Crystal	Space group	Theory	Result
BiCm3O3	C2/m	r²SCAN	size of the spin moment μS per curium atom with spin-orbit interaction included 6.12 μB
hexagonal Rb5Pu3O12	P-62m, #189	r2SCAN+U	Pu-projected spin moment magnitude from a calculation with spin-orbit coupling 1.51 μB; total spin magnetization with SOC 4.67 μB per formula unit
tetragonal Rb4NpO5	I4, #79	r2SCAN+U	Np-projected spin moment magnitude from a calculation with spin-orbit coupling 0.92 μB
orthorhombic Ta2CrSi6	C222, #21	r²SCAN	Cr-projected spin moment magnitude from a calculation with spin-orbit coupling 1.43 μB
tetragonal UCoAs2	P4/nmm, #129	r²SCAN	U-projected spin moment magnitude from a calculation with spin-orbit coupling 1.82 μB; Co-projected spin moment magnitude from a calculation with spin-orbit coupling 1.49 μB; total spin magnetization with SOC 0.45 μB per formula unit
hexagonal CeAmCl6	P-6, #174	r2SCAN+U	Ce-projected spin moment magnitude from a calculation with spin-orbit coupling 0.97 μB; Am-projected spin moment magnitude from a calculation with spin-orbit coupling 5.66 μB; total spin magnetization with SOC 6.82 μB per formula unit
monoclinic BaCoFeCmO6	Cm, #8	r2SCAN+U	Co-projected spin moment magnitude from a calculation with spin-orbit coupling 1.91 μB; Fe-projected spin moment magnitude from a calculation with spin-orbit coupling 3.56 μB; size of the spin moment μS per curium atom with spin-orbit interaction included 6.40 μB; total spin magnetization with SOC 0.80 μB per formula unit
PbEu3I8	P3m1	r2SCAN+rVV10	Eu-projected spin moment magnitude from a calculation with spin-orbit coupling 6.89 μB; total spin magnetization with SOC 20.89 μB per formula unit